According to DFT-r2SCAN, LaRh2B2 (Fddd) has a reflectivity at 450 nm of 47 %, a reflectivity at 550 nm of 45 %, a reflectivity at 633 nm of 40 % and a reflectivity at 650 nm of 40 %.
According to DFT-r2SCAN, Y4IrZn3 (#123) has a reflectivity at 450 nm of 46 %, a reflectivity at 550 nm of 43 %, a reflectivity at 633 nm of 54 % and a reflectivity at 650 nm of 55 %.
At the DFT-r2SCAN level, Mg4PdAu5 (#123) shows a reflectivity at 450 nm of 74 %, a reflectivity at 550 nm of 77 %, a reflectivity at 633 nm of 80 % and a reflectivity at 650 nm of 80 %.
According to DFT-r2SCAN, Ti4GaAlO2 (#187) has a reflectivity at 450 nm of 52 %, a reflectivity at 550 nm of 56 %, a reflectivity at 633 nm of 59 % and a reflectivity at 650 nm of 59 %.
According to r²SCAN+rVV10, Y4Te7 (P-42m) has a reflectivity at 450 nm of 38 %, a reflectivity at 550 nm of 29 %, a reflectivity at 633 nm of 26 % and a reflectivity at 650 nm of 25 %.
According to r²SCAN+U, KNi(CO3)2 (#148) has a reflectivity at 450 nm of 7 %, a reflectivity at 550 nm of 4 %, a reflectivity at 633 nm of 6 % and a reflectivity at 650 nm of 6 %.
At the DFT-r2SCAN level, Mg6AuGa2 (#71) shows a reflectivity at 450 nm of 59 %, a reflectivity at 550 nm of 43 %, a reflectivity at 633 nm of 70 % and a reflectivity at 650 nm of 73 %.
According to DFT-r2SCAN, ThAu2 (#191) has a reflectivity at 450 nm of 39 %, a reflectivity at 550 nm of 59 %, a reflectivity at 633 nm of 63 % and a reflectivity at 650 nm of 64 %.
According to DFT-r2SCAN, La6Mg23Ir (Fm-3m) has a reflectivity at 450 nm of 60 %, a reflectivity at 550 nm of 70 %, a reflectivity at 633 nm of 72 % and a reflectivity at 650 nm of 71 %.
According to DFT-r2SCAN, Y5CuAu4 (#123) has a reflectivity at 450 nm of 31 %, a reflectivity at 550 nm of 35 %, a reflectivity at 633 nm of 50 % and a reflectivity at 650 nm of 56 %.
According to DFT-r2SCAN, La3CoGa10 (#47) has a reflectivity at 450 nm of 53 %, a reflectivity at 550 nm of 54 %, a reflectivity at 633 nm of 53 % and a reflectivity at 650 nm of 53 %.
According to DFT-r2SCAN, Y4Ni3Si (#25) has a reflectivity at 450 nm of 50 %, a reflectivity at 550 nm of 59 %, a reflectivity at 633 nm of 58 % and a reflectivity at 650 nm of 59 %.
At the DFT-r2SCAN level, Ca2Pd6Sb (#12) shows a reflectivity at 450 nm of 50 %, a reflectivity at 550 nm of 53 %, a reflectivity at 633 nm of 56 % and a reflectivity at 650 nm of 57 %.
According to DFT-r2SCAN, La2CuZnAl6 (#99) has a reflectivity at 450 nm of 57 %, a reflectivity at 550 nm of 59 %, a reflectivity at 633 nm of 60 % and a reflectivity at 650 nm of 60 %.
At the DFT-r2SCAN level, CaPd6Bi (#123) shows a reflectivity at 450 nm of 58 %, a reflectivity at 550 nm of 60 %, a reflectivity at 633 nm of 61 % and a reflectivity at 650 nm of 61 %.
According to DFT-r2SCAN, NiPd2Sb6 (#162) has a reflectivity at 450 nm of 63 %, a reflectivity at 550 nm of 64 %, a reflectivity at 633 nm of 66 % and a reflectivity at 650 nm of 66 %.
At the DFT-r2SCAN level, ordered CaGa0.75Al0.25 (#25) shows a reflectivity at 450 nm of 52 %, a reflectivity at 550 nm of 53 %, a reflectivity at 633 nm of 62 % and a reflectivity at 650 nm of 63 %.
At the DFT-r2SCAN level, MoCr4Pt (F-43m) shows a reflectivity at 450 nm of 63 %, a reflectivity at 550 nm of 63 %, a reflectivity at 633 nm of 63 % and a reflectivity at 650 nm of 63 %.
At the DFT-r2SCAN level, Y8CP3Se3 (#166) shows a reflectivity at 450 nm of 28 %, a reflectivity at 550 nm of 23 %, a reflectivity at 633 nm of 19 % and a reflectivity at 650 nm of 19 %.
According to r²SCAN+rVV10, CsCd4Sb3 (#123) has a reflectivity at 450 nm of 52 %, a reflectivity at 550 nm of 49 %, a reflectivity at 633 nm of 47 % and a reflectivity at 650 nm of 47 %.
According to DFT-r2SCAN, Au4InSb (#8) has a reflectivity at 450 nm of 69 %, a reflectivity at 550 nm of 67 %, a reflectivity at 633 nm of 70 % and a reflectivity at 650 nm of 70 %.
At the r²SCAN+rVV10 level, La5S7 (#12) shows a reflectivity at 450 nm of 21 %, a reflectivity at 550 nm of 19 %, a reflectivity at 633 nm of 17 % and a reflectivity at 650 nm of 16 %.
According to DFT-r2SCAN, CaAuGa5 (P4/mmm) has a reflectivity at 450 nm of 69 %, a reflectivity at 550 nm of 71 %, a reflectivity at 633 nm of 70 % and a reflectivity at 650 nm of 70 %.
According to DFT-r2SCAN, Hf2NbSn (#123) has a reflectivity at 450 nm of 51 %, a reflectivity at 550 nm of 53 %, a reflectivity at 633 nm of 52 % and a reflectivity at 650 nm of 53 %.
At the DFT-r2SCAN level, CaCo2B2 (#70) shows a reflectivity at 450 nm of 42 %, a reflectivity at 550 nm of 53 %, a reflectivity at 633 nm of 55 % and a reflectivity at 650 nm of 55 %.
At the DFT-r2SCAN level, ScMg2Pd2Zn2 (#12) shows a reflectivity at 450 nm of 56 %, a reflectivity at 550 nm of 65 %, a reflectivity at 633 nm of 70 % and a reflectivity at 650 nm of 70 %.
At the DFT-r2SCAN level, Sc4RuRh (#123) shows a reflectivity at 450 nm of 38 %, a reflectivity at 550 nm of 41 %, a reflectivity at 633 nm of 48 % and a reflectivity at 650 nm of 50 %.
According to DFT-r2SCAN, ScFe4Sn (#216) has a reflectivity at 450 nm of 51 %, a reflectivity at 550 nm of 54 %, a reflectivity at 633 nm of 61 % and a reflectivity at 650 nm of 59 %.
At the DFT-r2SCAN level, SmCuSn (#186) shows a reflectivity at 450 nm of 46 %, a reflectivity at 550 nm of 54 %, a reflectivity at 633 nm of 58 % and a reflectivity at 650 nm of 58 %.
According to DFT-r2SCAN, ZrIn3 (I4/mmm) has a reflectivity at 450 nm of 62 %, a reflectivity at 550 nm of 61 %, a reflectivity at 633 nm of 56 % and a reflectivity at 650 nm of 56 %.
At the DFT-r2SCAN level, Pd15Cu4Au (#123) shows a reflectivity at 450 nm of 64 %, a reflectivity at 550 nm of 67 %, a reflectivity at 633 nm of 69 % and a reflectivity at 650 nm of 69 %.
According to DFT-r2SCAN, V2NiGa (P4/mmm) has a reflectivity at 450 nm of 53 %, a reflectivity at 550 nm of 53 %, a reflectivity at 633 nm of 56 % and a reflectivity at 650 nm of 56 %.